MACE-MPA-0 (machine-learned potential) gives CoInSb in F-43m a cell volume V (12 atoms) of 239.1 Å³.
MACE-MPA-0 (machine-learned potential) gives Al3BiTe2 in I4/mmm a cell volume V of 306.6 Å³ and a number of atoms in the cell of 12.
r2SCAN+rVV10 predicts that orthorhombic AsPS<sub>3</sub> in Ima2 has a cell volume V of 679.2 Å³, a number of atoms in the cell of 20 and a volume per atom of 33.96 Å³.
r2SCAN+rVV10 predicts that NiSnF6 in R-3 has a cell volume V (hexagonal axes) of 296.1 Å³ and a number of formula units Z of 3.
DFT (r2SCAN) gives Ti2NbSi6 in C222 a cell volume V of 255.2 Å³, a number of atoms in the cell of 18 and a volume per atom of 14.18 Å³.
r2SCAN+rVV10 gives MnFe3Pt2Co2 in Pmmm a cell volume V of 103.5 Å³ and a number of formula units Z of 1.
DFT (PBEsol) gives La3CuTiSe7 in P63 a cell volume V of 595.2 Å³ and a number of atoms in the cell of 24.
HSEsol gives InGaN2 in P-4m2 a cell volume V of 208.0 Å³, a number of formula units Z of 4 and a volume per atom of 13.00 Å³.
DFT (PBEsol) gives NaCrS2 in P-3m1 a cell volume V of 69.95 Å³ and a number of formula units Z of 1.
SevenNet-l3i5 (machine-learned potential) gives orthorhombic Ba<sub>2</sub>CdSb<sub>2</sub> in Cmc2<sub>1</sub> a cell volume V of 796.0 Å³, a number of atoms in the cell of 20 and a volume per atom of 39.80 Å³.
DFT (PBE) gives rock-salt zirconium nitride a cell volume V (Z = 4) of 96.95 Å³.
PET-OMAD-S (machine-learned potential) gives BaSr3Pd4Ag2 in C2 a cell volume V of 480.8 Å³, a number of formula units Z of 2 and a volume per atom of 24.04 Å³.
DFT (r2SCAN) gives monoclinic Li<sub>3</sub>Ru<sub>2</sub>O<sub>6</sub> in C2/m a cell volume V of 210.1 Å³ and a number of atoms in the cell of 22.
DFT (r2SCAN) predicts that tetragonal ZrNiIrGa in I-4m2 has a cell volume V (8 atoms) of 120.0 Å³.
DFT (r2SCAN) predicts that cubic scandium polonide (ScPo) in Fm-3m has a cell volume V of 224.2 Å³ and a number of formula units Z of 4.
PET-MAD-S 1.6 (machine-learned potential) gives trigonal AsAl<sub>3</sub>B<sub>2</sub>N<sub>6</sub> in P3m1 a cell volume V of 112.2 Å³ and a number of formula units Z of 1.
PBE+D3(BJ) predicts that rhombohedral NbSTe in R3m has a cell volume V (hexagonal axes) of 198.3 Å³ and a number of atoms in the cell of 9.
r2SCAN+U gives orthorhombic MgNi<sub>2</sub>O<sub>4</sub> in Pmma a cell volume V (14 atoms) of 139.4 Å³.
MACE-MPA-0 (machine-learned potential) predicts that tetragonal V<sub>2</sub>AgGa in P4/mmm has a cell volume V of 59.07 Å³ and a number of formula units Z of 1.
r2SCAN+rVV10 gives trigonal MgCePt<sub>2</sub>P<sub>2</sub> in P-3m1 a cell volume V (Z = 1) of 106.9 Å³ and a volume per atom of 17.82 Å³.
r2SCAN+rVV10 predicts that monoclinic SnIrS<sub>4</sub> in P2/m has a cell volume V (12 atoms) of 249.4 Å³ and a volume per atom of 20.78 Å³.
rVV10 gives rhombohedral BiTlSe<sub>3</sub> in R3m a cell volume V (hexagonal axes) of 432.8 Å³ and a number of atoms in the cell of 15.
DFT (r2SCAN) gives rhombohedral Al<sub>8</sub>C<sub>5</sub>N in R-3m a cell volume V (hexagonal axes) of 483.8 Å³ and a number of formula units Z of 3.
DFT (PBEsol) predicts that Al4SeS3 in Pm (remark: doubtful) has a cell volume V of 187.6 Å³, a number of formula units Z of 1 and a volume per atom of 23.45 Å³.